DFT results

compound & symmetry & functional & cell volume V [Å³] & number of formula units Z \\
\hline
CdZnSe2 & P3m1, No. 156 & PBEsol+D3 & 97.31 & 1 \\
MnP-type NiSi & Pnma, No. 62 & PET-OMat-S (machine-learned potential) & 96.93 & 4 \\